Calculated properties

The (101) surface of SnGeSe4 (P-42c) (15.1 Å film) was studied in BEEF-vdW (remark: doubtful: it includes the strain energy of another functional's geometry), where its surface energy per unit area equals 0.28 J/m².